Task: estimate the r2SCAN meta-GGA result for AgHgGaS3 in Cm.
Answer: density 5.71 g/cm³, energy above competing phases 38 meV/atom and cohesive energy 2.95 eV/atom

Task: estimate the r²SCAN+rVV10 result for amorphous Hf88Si12 oxynitride with 50% N (remark: a learned potential made the glass).
Answer: density 9.51 g/cm³

Task: estimate the r2SCAN meta-GGA result for AlSi9W20 in No. 97.
Answer: density 15.11 g/cm³, cohesive energy 6.94 eV/atom and states at Fermi level 0.483 per eV per atom

Q: What does r²SCAN+rVV10 give for melt-quenched amorphous Ta2O5-Nb2O5-WO3 (molar ratio 42.4:27.1:30.5) (remark: a learned potential made the glass)?
A: The density is 5.855 g/cm³, the Young's modulus is 72.608 GPa, the mean coordination of the cations is 5.506, the mean bond length is 1.938 Å and the formation energy is -2.794 eV/atom.

Q: What does DFT (PBEsol) give for InF3 in R-3c (+1.5% biaxial strain in the (0001) plane)?
A: The density is 4.656 g/cm³, the mean distance to the nearest neighbour is 2.084 Å, the shortest distance from In to its first shell of neighbours is 2.084 Å, the longest distance from In to its first shell of neighbours is 2.084 Å and the strain normal to the (0001) plane is -0.973 %.
In the lab, unstrained InF3 (hexagonal, R-3c) shows a density of 4.39 g/cm³ (298 K).

Q: What does r2SCAN meta-GGA give for V6PtAs in Pm-3?
A: The density is 8.84 g/cm³.

Q: What does r2SCAN meta-GGA give for a-Fe63B22Si15 (remark: a learned potential made the glass)?
A: The density is 6.730 g/cm³, the mean coordination is 11.845, the mean bond length is 2.443 Å and the formation energy is -0.055 eV/atom.

Task: estimate the r2SCAN meta-GGA result for AlB2CoFe4 in No. 140.
Answer: density 6.78 g/cm³, energy above competing phases 200 meV/atom, cohesive energy 5.04 eV/atom and states at Fermi level 0.66 per eV per atom

Task: estimate the r²SCAN+rVV10 result for melt-quenched amorphous SiO2-K2O-P2O5-Na2O (molar ratio 66.7:20:8:5.3) (remark: a learned potential made the glass).
Answer: density 2.34 g/cm³

Task: estimate the r2SCAN meta-GGA result for Al2FePa in No. 63.
Answer: density 8.24 g/cm³, energy above competing phases 8 meV/atom, cohesive energy 4.89 eV/atom and states at Fermi level 0.78 per eV per atom

Q: What does r²SCAN+U give for CaMnO3 in No. 148?
A: The density is 4.12 g/cm³ and the energy above competing phases is 52 meV/atom.

Q: What does r2SCAN meta-GGA give for In2RhSi2 in No. 12?
A: The density is 6.98 g/cm³, the energy above competing phases is 211 meV/atom, the cohesive energy is 4.05 eV/atom and the states at Fermi level is 0.41 per eV per atom.

Q: What does a learned potential give for melt-quenched amorphous S81Sb19?
A: The density is 3.024 g/cm³ and the number density is 37.09 atoms/nm³.

Q: What does r2SCAN meta-GGA give for Li2S4SnSr in No. 121?
A: The density is 3.22 g/cm³, the energy above competing phases is -25 meV/atom and the cohesive energy is 3.91 eV/atom.
As measured, Li2S4SnSr (I-42m) has a density of 3.296 g/cm³ (tetragonal, calculated from X-ray cell).

Q: What does r2SCAN meta-GGA give for Al3ScY5 in No. 189?
A: The density is 4.08 g/cm³.

Q: What does r2SCAN meta-GGA give for CdCs2I4 in No. 62?
A: The density is 4.11 g/cm³, the energy above competing phases is 6 meV/atom and the cohesive energy is 2.43 eV/atom.